C10H11CoNO8 [P21] | r2SCAN+rVV10 shifted to the HSE06 gap | principal refractive index at 589 nm (42° from a) 1.69 | index of refraction for b-polarized light (589 nm) 1.74 | refractive index (589 nm, 46° from c) 1.86
BiInO3 [Pnma], electrons | HSE06 + SOC | maximum S²σ/τ at 300 K 13 ×10¹⁰ W/(m K² s) | maximum S²σ/τ at 600 K 27 ×10¹⁰ W/(m K² s) | maximum S²σ/τ at 900 K 34 ×10¹⁰ W/(m K² s)
CrSCl, sheet, 180°-twisted bilayer, Cl-on-Cr stacking | r2SCAN+rVV10+SOC | maximum atom-resolved spin moment 3.087 Bohr magnetons | largest absolute orbital contribution to an atom's magnetic moment 0.015 Bohr magnetons
FeRhTeO6 [P42nm] | r2SCAN+U and HSE06 | maximum longitudinal piezoelectric coefficient e33* 0.51 C/m² | maximum longitudinal piezoelectric strain coefficient 2.1 pC/N | maximum shear piezoelectric charge constant 3.5 pC/N | magnitude of dh 0.8 pC/N | largest longitudinal piezoelectric voltage constant 18.8 mV m/N | largest squared electromechanical coupling coefficient for thickness vibration 0.5 %